DFT-r2SCAN run on ZnPb2SnSeTe3 [Pm] finished: average bond length from Pb to its 2 closest atoms = 2.954 Å, average bond length from Sn to its 2 closest atoms = 2.909 Å